Calculated properties

Q: What does DFT (r2SCAN) give for YbH2P2O7 (C2/c, No. 15)?
A: The imaginary dielectric function ε2 (interband only) at 0.5 eV is 0.12, the imaginary dielectric function ε2 (interband only) at 0.75 eV is 0.07, the imaginary dielectric function ε2 (interband only) at 1 eV is 0.05, the imaginary dielectric function ε2 (interband only) at 1.25 eV is 0.05, the imaginary dielectric function ε2 (interband only) at 1.5 eV is 0.05 and the imaginary dielectric function ε2 (interband only) at 2 eV is 0.09.

Q: What does DFT (r2SCAN) give for La4NiRh (P21/m)?
A: The La 5d partial density of states at the Fermi level per eV per La atom is 1.15, the La 4f partial density of states at the Fermi level per eV per La atom is 0.11, the Ni 3d partial density of states at the Fermi level per eV per Ni atom is 0.33 and the Rh 4d partial density of states at the Fermi level per eV per Rh atom is 0.29.

Task: estimate the GFN1-xTB (tight binding) result for V2TiSiC4 (P3m1) (remark: without LO-TO splitting).
Answer: highest optical phonon frequency at Γ 752 1/cm

Task: estimate the BEEF-vdW result for GaB3N4 (P-43m, No. 215).
Answer: bulk modulus K 294 GPa

Q: What does DFT (r2SCAN) give for Rb3LaF6 (C2/m, No. 12) (remark: doubtful)?
A: The harmonic average of the effective mass of holes over crystal directions is 4.018 m0.

Task: estimate the DFT (r2SCAN) result for Sb3O7 (Imma, No. 74).
Answer: NN Sb–O separation 1.91 Å

Task: estimate the DFT (r2SCAN) result for Li2BeH4 (P21/c, No. 14).
Answer: NN Be–H separation 1.42 Å and NN Li–H separation 1.84 Å

Task: estimate the DFT (r2SCAN) result for CaZn4Al2 (I4/mmm, No. 139).
Answer: mean net atomic charge of Ca from Bader analysis 1.34 e, mean net atomic charge of Zn from Bader analysis -0.58 e and mean net atomic charge of Al from Bader analysis 0.48 e

Task: estimate the DD-r2SCANH with spin-orbit coupling result for Ag2O (Fd-3m, No. 227).
Answer: smallest vertical gap relative to the band gap Eg, both from DD-r2SCANH 0.00 eV

Task: estimate the HSE06 with spin-orbit coupling where it matters, at 300 K result for InAlO3 (Pnma).
Answer: m*_DOS,e (HSE06) 0.34 m0

Q: What does DFT-PBEsol give for Y2Sc2AlN5 (R3m, No. 160) (+2% uniaxial strain parallel to [1-100])?
A: The lowest Γ-point phonon frequency excluding acoustic modes (imaginary reported as negative) is 101.2 1/cm.

Task: estimate the PBE0 result for a complex of an interstitial H atom and a vacant Zr site in HfZrO4 (Pc, No. 7) (ordered arrangement of the alloy atoms).
Answer: charge-state transition level (1-/3-) referenced to the VBM 2.06 eV

Q: What does DFT (r2SCAN) give for GaAl3P4 (P-43m, No. 215) (remark: signs depend on the cell's orientation)?
A: The r41 Pockels coefficient is -0.95 pm/V.

Q: What does DFT (r2SCAN) give for Sc2VPt9 (P4/mmm, No. 123)?
A: The mean net atomic charge of Sc from Bader analysis is 1.72 e, the mean net atomic charge of V from Bader analysis is 1.43 e and the mean net atomic charge of Pt from Bader analysis is -0.54 e.

Task: estimate the DFT-PBEsol result for MoCoRh5Al (Pmmm, No. 47).
Answer: lowest Γ-point phonon frequency excluding acoustic modes (imaginary reported as negative) 126.1 1/cm

Task: estimate the r2SCAN+rVV10 result for MoSe2(0001) on hexagonal BN(0001).
Answer: W_sep 0.35 J/m2, shortest distance across the interface 3.48 Å and interface dipole Δ 0.24 eV